We ran PBEsol+DMFT on CuPdAu10 (C2/m) and found that its electronic specific-heat coefficient γ is 10.31 mJ/(mol K²).